First-principles data

Carbon substituting for oxygen in a-HfSiNO (atomic ratio Hf:Si:N:O = 18.2:18.2:18.2:45.5) (mean over sites) was studied in HSE06 (remark: this method missed its lab check in oxides; a learned potential made the glass), where its vertical defect level above Ev, charge state 0 to +1 equals 0.67 eV, its vertical trap depth below the conduction band edge for q = 0 → +1 equals 3.71 eV, its vertical defect level above Ev, charge state -1 to 0 equals 0.32 eV, its vertical trap depth below the conduction band edge for q = -1 → 0 equals 4.07 eV, its vertical defect level above Ev, charge state -1 to -2 equals 3.57 eV and its vertical trap depth below the conduction band edge for q = -1 → -2 equals 0.81 eV.

Within HSE06, nitrogen substituting for oxygen in a-LaO (atomic ratio La:O = 40:60) (mean over sites) (remark: this method missed its lab check; a learned potential made the glass) is found to have a vertical defect level above Ev, charge state 0 to +1 of 0.32 eV, a vertical trap depth below the conduction band edge for q = 0 → +1 of 4.43 eV, a vertical defect level above Ev, charge state 0 to -1 of 3.07 eV, a vertical trap depth below the conduction band edge for q = 0 → -1 of 1.69 eV, a vertical defect level above Ev, charge state -1 to 0 of 0.99 eV and a vertical trap depth below the conduction band edge for q = -1 → 0 of 3.76 eV.

Cu on Ta's site in amorphous Ta2O5 (mean over sites) was studied in HSE06 (remark: this method missed its lab check; a learned potential made the glass), where its vertical defect level above Ev, charge state -3 to -2 equals 0.50 eV, its vertical trap depth below the conduction band edge for q = -3 → -2 equals 4.38 eV, its vertical defect level above Ev, charge state -4 to -3 equals 2.92 eV and its vertical trap depth below the conduction band edge for q = -4 → -3 equals 1.96 eV.

Within HSE06, tellurium substituting for aluminum in a-AlMgO (atomic ratio Al:Mg:O = 28.6:14.3:57.1) (mean over sites) (remark: this method missed its lab check; a learned potential made the glass; often inside a band) is found to have a vertical defect level above Ev, charge state +2 to +3 of -0.58 eV, a vertical trap depth below the conduction band edge for q = +2 → +3 of 5.76 eV, a vertical defect level above Ev, charge state +1 to +2 of -0.43 eV, a vertical trap depth below the conduction band edge for q = +1 → +2 of 5.64 eV, a vertical defect level above Ev, charge state +1 to 0 of 5.60 eV and a vertical trap depth below the conduction band edge for q = +1 → 0 of -0.43 eV.